DFT results

DFT-PBE predicts that ZnGeO3 (Cm) has a cell volume (20 atoms) of 228.6 Å³. EAM (force field) gives NiAl2 (Fm-3m) a cell volume V (Z = 4) of 203.5 Å³. DFT-r2SCAN gives Lu2O2(O2) (Fmmm) a unit-cell volume of 383.8 Å³, a number of formula units Z of 4 and a volume per atom of 15.99 Å³. PET-OMat-S (machine-learned potential) gives V3C2 (R-3c) a unit-cell volume (hexagonal axes) of 309.0 Å³ and a number of atoms in the cell of 30. MACE-MPA-0 (machine-learned potential) gives SrZr3O6 (P4/mmm) a unit cell volume (Z = 1) of 144.6 Å³ and a volume per atom of 14.46 Å³. DFT-PBEsol predicts that Co5Ni7B4 (P1) has a unit cell volume (Z = 1) of 143.4 Å³. DFT-r2SCAN predicts that Mg2InGa (P4/mmm) has a unit-cell volume of 82.55 Å³ and a number of formula units Z of 1. r2SCAN+rVV10 predicts that Bi2CdO4 (R-3m) has a cell volume V (hexagonal axes, 21 atoms) of 374.0 Å³ and a volume per atom of 17.81 Å³. DFT-r2SCAN predicts that Rb2SrBeH6 (Cmc21) has a volume of the conventional unit cell (Z = 4) of 768.0 Å³. MACE-MPA-0 (machine-learned potential) gives BaIrO2 (Cmcm) a cell volume of 279.0 Å³ and a number of formula units Z of 4. DFT-HSE06 gives BeHg2S3 (Cmc21) a unit cell volume (24 atoms) of 509.8 Å³. r2SCAN+D3(BJ) gives Si2Te3S (Cm) a cell volume (12 atoms) of 396.6 Å³. DFT-r2SCAN gives Cu2InBTeSe3 (P1) a unit-cell volume of 174.9 Å³ and a number of atoms in the cell of 8. r2SCAN+U gives LiTlCuF6 (C2/c) a cell volume V (36 atoms) of 432.7 Å³. DFT-PBEsol gives Ba2ScNbO6 (Pmm2) a volume of the conventional unit cell of 139.7 Å³ and a number of atoms in the cell of 10. DFT-r2SCAN gives Pd8AlSe2 (C2/m) a unit cell volume of 343.2 Å³, a number of atoms in the cell of 22 and a volume per atom of 15.60 Å³. r2SCAN+SOC gives Ta2RuN3 (P-62m) a cell volume (Z = 1) of 66.13 Å³ and a volume per atom of 11.02 Å³. DFT-PBEsol gives ZrS2 (I41/amd) a unit cell volume (Z = 4) of 275.9 Å³ and a volume per atom of 22.99 Å³. r2SCAN+rVV10 gives RuP2O7 (P21) a unit cell volume of 250.4 Å³ and a number of formula units Z of 2. MACE-MPA-0 (machine-learned potential) predicts that MgCdCuO3 (Cm) has a cell volume V (24 atoms) of 324.1 Å³. DFT-r2SCAN gives Ba2ScInO5 (P4/nmm) a cell volume of 288.5 Å³ and a number of formula units Z of 2. DFT-r2SCAN predicts that ReB6O12 (P-1) has a volume of the unit cell (Z = 1) of 198.7 Å³. DFT-PBEsol gives Eu2Mg2SiGe (Pmc21) a volume of the unit cell (12 atoms) of 276.5 Å³. DFT-PBE gives CaZn5B2N6 (I4/mmm) a cell volume (28 atoms) of 322.5 Å³.